Simulation summary

1. K2GeSi3O9 (P63/m, hexagonal): r²SCAN cell volume V (30 atoms) 378.9 Å³, volume per atom 12.63 Å³
2. Bi2TeO6 (Ccce, orthorhombic): r2SCAN+D4 cell volume V (Z = 4) 514.3 Å³, volume per atom 14.29 Å³
3. BAsO3 (P212121): HSE06+D3 cell volume V 255.6 Å³, number of formula units Z 4
4. Ag3Au2InSn2 (Pm, monoclinic): GGA-PBEsol unit cell volume (Z = 1) 160.1 Å³, volume per atom 20.01 Å³
5. Ba2NiCu (Amm2, orthorhombic): AM05 volume of the conventional unit cell (8 atoms) 242.7 Å³
6. LiYbAg2Sb2 (P-3m1, trigonal): r²SCAN volume of the conventional unit cell (6 atoms) 133.2 Å³
7. monoclinic silver carbonate: r2SCAN+rVV10 unit cell volume (12 atoms) 145.0 Å³, volume per atom 12.08 Å³
8. SrCa3SnSi (R-3m, rhombohedral): HSE unit-cell volume (hexagonal axes) 1261 Å³, number of atoms in the cell 36, volume per atom 35.04 Å³
9. Fe2Ge3 (P-4c2): HSEsol unit cell volume (20 atoms) 282.8 Å³, volume per atom 14.14 Å³
10. MgPtO3 (P6322, hexagonal): r²SCAN conventional cell volume (Z = 2) 114.5 Å³, volume per atom 11.45 Å³
11. PbZnGeSe4 (I-4, tetragonal): GGA-PBEsol unit cell volume 403.9 Å³, number of atoms in the cell 14
12. CdHg2ZnTe4 (P-4m2, tetragonal): MS-B86bl unit cell volume 269.4 Å³, number of formula units Z 1, volume per atom 33.67 Å³
13. GaAl3 (C2/m, monoclinic): vdW-DF unit-cell volume 144.2 Å³, number of formula units Z 2
14. ScTiV2 (Fm-3m, cubic): GGA-PBEsol volume of the conventional unit cell 267.5 Å³, number of formula units Z 4
15. Mg4AgZn (I422): r²SCAN unit cell volume 238.7 Å³, number of atoms in the cell 12
16. Hg3Al3Sb3SO2 (Cm, monoclinic): SevenNet-l3i5 (machine-learned potential) unit cell volume 654.7 Å³, number of formula units Z 2, volume per atom 27.28 Å³